{"formula": "GaIn5Sb6", "sg": "P-4m2, #115", "xc": "DFT (LDA)", "cell volume V [Å³]": 393.7, "number of formula units Z": 1}
{"formula": "VSi3", "sg": "Pm-3n, #223", "xc": "SevenNet-0 (machine-learned potential)", "unit cell volume (Z = 2) [Å³]": 107.7}
{"formula": "In5P3Te3", "sg": "P2221, #17", "xc": "r²SCAN+rVV10", "unit cell volume (Z = 2) [Å³]": 659.6, "volume per atom [Å³]": 29.98}
{"formula": "Cs2SeI6", "sg": "Fm-3m, #225", "xc": "r²SCAN+rVV10", "cell volume V [Å³]": 1502, "number of formula units Z": 4, "volume per atom [Å³]": 41.72}
{"formula": "Au3Mg4", "sg": "Fmmm", "xc": "PET-MAD-S 1.6 (machine-learned potential)", "unit cell volume [Å³]": 517.1, "number of formula units Z": 4, "volume per atom [Å³]": 18.47}
{"formula": "strontium monoselenide", "sg": "P63/mmc, #194", "xc": "PET-OMAD-S+D3(BJ) (machine-learned potential)", "unit cell volume (Z = 2) [Å³]": 115.6}
{"formula": "VCrRbCl6", "sg": "P-31m, #162", "xc": "DFT-PBEsol", "volume of the conventional unit cell (18 atoms) [Å³]": 491.0}
{"formula": "beta-MnO2", "sg": "P42/mnm", "xc": "PW91", "remark": "not the ground state", "volume of the conventional unit cell (Z = 2) [Å³]": 57.04}
{"formula": "Be3VO4", "sg": "Pm-3m", "xc": "DFT-r2SCAN", "unit cell volume [Å³]": 59.21, "number of formula units Z": 1}
{"formula": "Cr2KCs3O8", "sg": "P-3m1, #164", "xc": "DFT-r2SCAN", "conventional cell volume [Å³]": 284.5, "number of atoms in the cell": 14, "volume per atom [Å³]": 20.32}
{"formula": "wurtzite magnesium monoxide", "xc": "PET-MAD-S 1.6 (machine-learned potential)", "unit-cell volume [Å³]": 47.17, "number of formula units Z": 2}
{"formula": "hcp palladium", "sg": "P63/mmc, #194", "xc": "CHGNet 0.3.0 (machine-learned potential)", "volume of the conventional unit cell [Å³]": 30.81, "number of atoms in the cell": 2, "volume per atom [Å³]": 15.40}
{"formula": "Ga2In2AsSb3", "sg": "Pmm2, #25", "xc": "DFT-r2SCAN", "volume of the conventional unit cell (8 atoms) [Å³]": 242.6, "volume per atom [Å³]": 30.33}
{"formula": "NbSbS", "sg": "Immm, #71", "xc": "DFT-r2SCAN", "unit cell volume (Z = 4) [Å³]": 244.5}
{"formula": "W3V2C5", "sg": "Amm2, #38", "xc": "MACE-MPA-0 (machine-learned potential)", "volume of the conventional unit cell [Å³]": 198.8, "number of atoms in the cell": 20}
{"formula": "Cd3Zn3S5Se", "sg": "Cm", "xc": "PET-OMat-S (machine-learned potential)", "unit cell volume (Z = 2) [Å³]": 567.8, "volume per atom [Å³]": 23.66}